Calculated properties

DFT-r2SCAN predicts that trigonal NbCrMo (space group P3m1, trigonal) has a volume of the conventional unit cell (3 atoms) of 45.02 Å³.
DFT-r2SCAN gives LiRhF4 (space group Cmmm) a cell volume V (Z = 2) of 133.7 Å³.
DFT-PBE gives orthorhombic CsHoMnSe3 (space group Cmcm, orthorhombic) a unit-cell volume (Z = 4) of 753.6 Å³ and a volume per atom of 31.40 Å³.
DFT-HSE06 predicts that monoclinic Ti4Co5Ir3 (space group Pm, monoclinic) (remark: doubtful: it relaxed to a cell whose proportions differ from the given one's by over 8%) has a unit cell volume (12 atoms) of 154.1 Å³.
DFT (LDA) gives trigonal ScAgP2S6 (space group P-31c, trigonal) a conventional cell volume of 393.6 Å³, a number of formula units Z of 2 and a volume per atom of 19.68 Å³.
DFT-PBEsol gives orthorhombic Sr6SnGeO2 (space group Imm2, orthorhombic) a unit cell volume of 517.2 Å³ and a number of formula units Z of 2.
r2SCAN+D4 gives SiTe (space group R-3m) a unit cell volume (hexagonal axes, 12 atoms) of 312.1 Å³ and a volume per atom of 26.01 Å³.
DFT-r2SCAN predicts that monoclinic Ru6Cu2IrCo6 (space group Cm, monoclinic) (remark: not the ground state) has a cell volume V (30 atoms) of 379.2 Å³.
HSE06+D3(BJ) predicts that triclinic POF (space group P1, triclinic) has a volume of the unit cell (6 atoms) of 96.40 Å³.
DFT-PBEsol gives tetragonal PbGeTe4 (space group I422, tetragonal) a cell volume V (12 atoms) of 356.3 Å³.
r2SCAN0 gives hexagonal BaV6O11 (space group P63/mmc, hexagonal) a volume of the conventional unit cell of 388.8 Å³, a number of formula units Z of 2 and a volume per atom of 10.80 Å³.
r2SCAN+rVV10 predicts that ZnGeS2 (space group P3m1) has a cell volume V (Z = 1) of 81.22 Å³.
MACE-MPA-0 (machine-learned potential) predicts that hexagonal ordered Sc3Ga0.5Al0.5 (space group P-6m2, hexagonal) has a unit cell volume (8 atoms) of 170.9 Å³ and a volume per atom of 21.36 Å³.
DFT-PBEsol gives trigonal InAl5As3Bi3 (space group P3m1, trigonal) a volume of the unit cell (Z = 1) of 337.4 Å³.
r2SCAN0 gives Cu2ZnSnS4 (space group Pmn21) a conventional cell volume (Z = 2) of 318.5 Å³.
DFT-PBE gives HfZrTi2Si8 (space group Cm) a cell volume of 371.6 Å³ and a number of atoms in the cell of 24.
DFT-PBEsol predicts that rhombohedral YLiO2 (space group R-3m, rhombohedral) has a volume of the conventional unit cell (hexagonal axes, 12 atoms) of 177.9 Å³ and a volume per atom of 14.82 Å³.
vdW-DF predicts that NbP2 (space group Immm) has a conventional cell volume (12 atoms) of 205.8 Å³ and a volume per atom of 17.15 Å³.
SevenNet-0 (machine-learned potential) gives β-quartz GeO2 (space group P6222, hexagonal) a cell volume (9 atoms) of 150.9 Å³.
PET-MAD-S 1.6 (machine-learned potential) predicts that rhombohedral In4NP2As (space group R3m, rhombohedral) has a unit cell volume (hexagonal axes, 24 atoms) of 566.2 Å³.
PET-MAD-S 1.6 (machine-learned potential) predicts that orthorhombic BaGa2Ge2 (space group Cmcm, orthorhombic) has a volume of the conventional unit cell (Z = 4) of 482.5 Å³.
r2SCAN+rVV10 gives Ni2In-type Rb2S a volume of the unit cell of 189.7 Å³ and a number of formula units Z of 2.
DFT-r2SCAN predicts that Ba5La3As6 (space group R3) has a unit cell volume (hexagonal axes) of 1356 Å³ and a number of formula units Z of 3.
DFT-PBEsol gives Li2Cr3SO8 (space group R-3m) a unit-cell volume (hexagonal axes) of 411.7 Å³, a number of formula units Z of 3 and a volume per atom of 9.802 Å³.
DFT-r2SCAN gives Li6Zr2O7 (space group C2/c) a volume of the conventional unit cell of 625.8 Å³, a number of atoms in the cell of 60 and a volume per atom of 10.43 Å³.
DFT-r2SCAN gives orthorhombic perovskite ScVO3 a cell volume V of 205.0 Å³, a number of atoms in the cell of 20 and a volume per atom of 10.25 Å³.
DFT-r2SCAN predicts that tetragonal HfCu2Si2 (space group I4/mmm, tetragonal) has a cell volume (10 atoms) of 140.2 Å³ and a volume per atom of 14.02 Å³.
DFT-PBEsol predicts that monoclinic PtPdGeSi (space group P21/m, monoclinic) has a unit-cell volume of 123.2 Å³ and a number of formula units Z of 2.
DFT-r2SCAN gives orthorhombic Mg3SeO2 (space group Cmc21, orthorhombic) a volume of the conventional unit cell (24 atoms) of 363.6 Å³.
PET-OMat-S (machine-learned potential) predicts that hexagonal MoVC2 (space group P63/mmc, hexagonal) has a unit cell volume (Z = 2) of 79.02 Å³.
DFT-PBEsol gives orthorhombic CdTiO3 (space group Imma, orthorhombic) a unit cell volume of 219.8 Å³ and a number of atoms in the cell of 20.
DFT-r2SCAN predicts that tetragonal PbTi2NbO6 (space group P4/mmm, tetragonal) has a cell volume of 117.2 Å³ and a number of atoms in the cell of 10.